{"formula": "Ti₅Ga₂As₂", "sg": "Cmce, No. 64", "xc": "r²SCAN", "absolute value of eQV_zz/h at the arsenic nucleus [MHz]": 30.9, "frequency of the uppermost As NQR line [MHz]": 16.6}